According to r2SCAN meta-GGA, SrCa3Ti4O12 (space group Amm2) has a volume of the unit cell of 457.4 Å³ and a number of formula units Z of 2.

According to optPBE-vdW, Pt7NiGe4 (space group C2/m, no. 12) has a volume of the unit cell of 379.1 Å³ and a number of formula units Z of 2.

According to DFT (PBEsol), Mg2Hf2Ti (space group I4/mmm, no. 139) has a volume of the unit cell of 207.0 Å³, a number of atoms in the cell of 10 and a volume per atom of 20.70 Å³.

At the r2SCAN meta-GGA level, Pd8PtZn2 (space group C2/m, no. 12) shows a volume of the unit cell (22 atoms) of 322.3 Å³.

According to BEEF-vdW, SrNiGe2 (space group R-3m, no. 166) has a volume of the unit cell (hexagonal axes, Z = 3) of 251.6 Å³.

According to rev-vdW-DF2, Ge2S3 (space group R-3, no. 148) has a volume of the unit cell (hexagonal axes) of 618.5 Å³, a number of atoms in the cell of 30 and a volume per atom of 20.62 Å³.

According to HSE06 hybrid DFT, PbZn3TeSe3 (space group Pm, no. 6) has a volume of the unit cell of 219.4 Å³ and a number of atoms in the cell of 8.

According to rev-vdW-DF2, Hf2TiS4Se2 (space group P-3m1, no. 164) has a volume of the unit cell of 197.1 Å³ and a number of atoms in the cell of 9.

At the PET-MAD-S 1.6 (machine-learned potential) level, Ba2V2O7 (space group C2/m, no. 12) shows a volume of the unit cell of 403.7 Å³ and a number of formula units Z of 2.

At the optB86b-vdW level, TaCo2As2 (space group P-3m1) shows a volume of the unit cell (5 atoms) of 74.16 Å³ and a volume per atom of 14.83 Å³.

According to r2SCAN meta-GGA, TlSnSbO6 (space group P42nm) has a volume of the unit cell (Z = 2) of 227.9 Å³ and a volume per atom of 12.66 Å³.

At the r2SCAN meta-GGA level, ZrPd6Bi (space group P4/mmm, no. 123) shows a volume of the unit cell (Z = 1) of 133.0 Å³.